Computed values

| crystal | symmetry | method | splitting of the top two valence bands [eV] |
|---|---|---|---|
| KCaH3 | Pnma, no. 62 | r2SCAN | 0.00 |
| LiAgSnCl6 | P-31c, no. 163 | r2SCAN | 0.00 |
| ordered Na0.625Li0.375Cl | R-3m, no. 166 | r2SCAN | 0.00 |
| Ba2ScAlS5 | Cmc21, no. 36 | r2SCAN+rVV10 | 0.00 |
| Ba2(CN2)F2 | P-3m1, no. 164 | r2SCAN | 0.00 |
| NH4VO2(HPO4) | Pca21, no. 29 | r2SCAN+rVV10 | 0.01 |
| Sc2(SeO3)3·3H2O | R3c, no. 161 | r2SCAN | 0.00 |
| Na3Y2ScS6 | C2/m | r2SCAN | 0.00 |
| LiBiAs2O7 | C2 | r2SCAN | 0.75 |
| CaSn2S3 | P-3m1, no. 164 | r2SCAN | 2.06 |
| Ca2HoSbO6 | R3, no. 146 | r2SCAN | 0.03 |
| K2GeP2 | Ibam, no. 72 | r2SCAN+rVV10 | 0.47 |
| C6H16CaN14O10 | P-1 | r2SCAN+rVV10 | 0.60 |
| ClF | P21/c, no. 14 | r2SCAN+rVV10 | 0.12 |
| Ba2ZnMoN4 | Pmmn, no. 59 | r2SCAN | 0.15 |
| CuGaTeS | Cc | r2SCAN | 0.08 |
| K2Sn2Si2O7 | P-3m1, no. 164 | r2SCAN | 1.24 |
| K2CaCdP2 | Ibam, no. 72 | r2SCAN+rVV10 | 0.18 |
| LiMo2SbO8 | C2/c, no. 15 | r2SCAN | 0.87 |
| Sr4AsSe2I | P2/m, no. 10 | r2SCAN+rVV10 | 0.26 |
| Na3Pr2SmSe6 | C2/m | r2SCAN+rVV10 | 0.00 |
| CuP4N7 | Pmn21, no. 31 | r2SCAN | 0.00 |
| C16H13NO7Zn | P-1, no. 2 | r2SCAN+rVV10 | 0.28 |
| BaCuSeF | P4/nmm | r2SCAN | 0.00 |